formula	symmetry	functional	computed min. direct gap [eV]	computed band gap with SOC [eV]	computed direct band gap with SOC [eV]
PtTi3S8	R-3m	HSE06 hybrid DFT	0.79	0.73	0.73